{"compound": "Mg3Hf2ZrN6", "space_group": "C2/m", "method": "r²SCAN", "single-crystal elastic constant C44 [GPa]": 104, "single-crystal elastic constant C55 [GPa]": 104, "single-crystal elastic constant C66 [GPa]": 181, "single-crystal elastic constant C15 [GPa]": 35.2, "single-crystal elastic constant C25 [GPa]": -35.1, "single-crystal elastic constant C35 [GPa]": 0.1}
{"compound": "Zn2Ga2O5", "space_group": "R3m", "method": "r²SCAN", "2p-projected electron count per O site in the occupied bands": 5.1, "centre of gravity of the occupied O 2p states with respect to the top of the valence band [eV]": -3.04}
{"compound": "alpha′-Ag3In", "space_group": "Pm-3m", "system": "shear strain of +3.38% between the [001] and [110] directions", "method": "HISS", "calculated E_gap [eV]": 0.00}
{"compound": "Ca3Ga5", "space_group": "Cmcm", "system": "hole-type charge carriers", "method": "r2SCAN+SOC", "remark": "The undoped crystal's own electrons and holes change the coefficient by 10 μV/K or more up to 10²¹ per cm³ at 300 K, up to 10²¹ at 600 K and up to 10²¹ at 900 K, and the second set's often at heavier doping and lower temperature too. Those values hang on the overlap, and on giving electrons and holes the same relaxation time. r2SCAN can close a real gap. HSE06 gives these bands no gap", "absolute Seebeck coefficient S(T = 600 K) at doping level N = 1e+18 cm⁻³ [μV K⁻¹]": 12, "absolute Seebeck coefficient S(T = 600 K) at doping level N = 1e+19 cm⁻³ [μV K⁻¹]": 12, "absolute Seebeck coefficient S(T = 600 K) at doping level N = 1e+20 cm⁻³ [μV K⁻¹]": 12, "absolute Seebeck coefficient S(T = 600 K) at doping level N = 1e+21 cm⁻³ [μV K⁻¹]": 10}